DFT results

* Ir2SbAsS2 (space group P21): DFT (PBEsol) cell volume (Z = 2) 205.7 Å³
* cubic Mn4Rh4CoIr3Si4 (space group P-43m, no. 215): DFT (r2SCAN) cell volume (Z = 1) 208.2 Å³
* La2ScAlO6 (space group C2/m): DFT (PBEsol) cell volume 237.8 Å³, number of atoms in the cell 20, volume per atom 11.89 Å³
* monoclinic BaSb (space group C2/m, no. 12): DFT (r2SCAN) cell volume (8 atoms) 322.6 Å³
* orthorhombic YIn3As2Br6 (space group Fmmm, no. 69): WC cell volume 1448 Å³, number of formula units Z 4, volume per atom 30.18 Å³
* YAlCO (space group P63mc): MACE-MPA-0+D3(BJ) (machine-learned potential) cell volume 106.6 Å³, number of formula units Z 2
* Mo2GaB (space group P63/mmc): DFT (r2SCAN) cell volume 108.5 Å³, number of atoms in the cell 8
* orthorhombic AgMg2InS4 (space group Pmn21, no. 31): DFT (r2SCAN) cell volume 378.6 Å³, number of formula units Z 2
* tetragonal BaAlTe2F (space group P4/mmm, no. 123): DFT (PBEsol) cell volume 127.0 Å³, number of formula units Z 1
* ZnSb2 (space group P43212): hybrid DFT (HSE06) cell volume 756.2 Å³, number of atoms in the cell 24
* trigonal Li2ZnTeS (space group P3m1, no. 156): DFT (r2SCAN) cell volume 101.6 Å³, number of atoms in the cell 5
* cubic KBaAs (space group F-43m, no. 216): PET-MAD-S 1.6+D3(BJ) (machine-learned potential) cell volume 467.1 Å³, number of formula units Z 4
* Ti8CN3 (space group Cmmm): DFT (PBEsol) cell volume (24 atoms) 293.6 Å³
* rhombohedral MgZnSSe (space group R3m, no. 160): PET-MAD-S 1.6 (machine-learned potential) cell volume (hexagonal axes) 273.0 Å³, number of atoms in the cell 12
* orthorhombic LaPr2AlN4 (space group Ima2, no. 46): r2SCAN+rVV10 cell volume (Z = 4) 527.7 Å³
* Ti4CN (space group I-4m2): DFT (PBEsol) cell volume (Z = 2) 152.1 Å³
* monoclinic LiYCl4 (space group C2/m, no. 12): vdW-DF-cx cell volume (Z = 2) 290.4 Å³
* Hg2SeTe (space group R3m): MACE-MPA-0 (machine-learned potential) cell volume (hexagonal axes) 409.3 Å³, number of formula units Z 3, volume per atom 34.11 Å³
* rhombohedral RbZr4O2N3 (space group R3m, no. 160): DFT (r2SCAN) cell volume (hexagonal axes) 398.4 Å³, number of formula units Z 3, volume per atom 13.28 Å³
* tetragonal PbSnSSe (space group P4/mmm, no. 123): DFT-LDA cell volume 100.5 Å³, number of formula units Z 1
* Cs2Sn2S5 (space group C2): r2SCAN+rVV10 cell volume 553.3 Å³, number of formula units Z 2
* rhombohedral Sr4TeSe3 (space group R-3m, no. 166): DFT (r2SCAN) cell volume (hexagonal axes) 779.6 Å³, number of atoms in the cell 24, volume per atom 32.48 Å³
* Mn5FeSi2 (space group Amm2): DFT (PBEsol) (remark: doubtful: it relaxed to a cell whose proportions differ from the given one's by over 8%) cell volume (Z = 2) 174.6 Å³
* triclinic C12H12N2Te2 (space group P-1, no. 2): r2SCAN+D3(BJ) cell volume 315.5 Å³, number of atoms in the cell 28